Compound; Symmetry; Functional; Result
Mg-Ag-Cu compound MgAg2Cu; I4/mmm; PET-OMAD-S (machine-learned potential); "C44 56.15 GPa; Poisson's ratio ν_H in the Hill approximation 0.328; longitudinal acoustic velocity (polycrystalline average) 4.184 km s⁻¹; shear sound speed (polycrystalline) 2.118 km s⁻¹; elastic Debye temperature θ_D 283.0 K"
palladium silver silicide Pd5AgSi; P4/mmm; PET-OMat-S (machine-learned potential); "C44 44.99 GPa; Poisson's ratio ν_H in the Hill approximation 0.359; longitudinal acoustic velocity (polycrystalline average) 4.464 km s⁻¹; shear sound speed (polycrystalline) 2.095 km s⁻¹; elastic Debye temperature θ_D 279.8 K"
Cs6OS2; P-3m1; DFT-PBEsol; "C44 4.61 GPa; maximum phonon frequency at Γ (simulation cell) 241.9 cm^-1; Poisson's ratio ν_H in the Hill approximation 0.338; longitudinal acoustic velocity (polycrystalline average) 2.447 km s⁻¹; shear sound speed (polycrystalline) 1.211 km s⁻¹; elastic Debye temperature θ_D 123.9 K"
cadmium zinc lead oxide CdZn3Pb2O8; R-3m; DFT-PBEsol; "C44 29.98 GPa; Poisson's ratio ν_H in the Hill approximation 0.390; longitudinal acoustic velocity (polycrystalline average) 4.859 km s⁻¹; shear sound speed (polycrystalline) 2.061 km s⁻¹; elastic Debye temperature θ_D 297.0 K"
CPb8Si7; R3m; PET-OMat-S (machine-learned potential); "C44 12.81 GPa; Poisson's ratio ν_H in the Hill approximation 0.342; longitudinal acoustic velocity (polycrystalline average) 3.120 km s⁻¹; shear sound speed (polycrystalline) 1.530 km s⁻¹; elastic Debye temperature θ_D 166.0 K"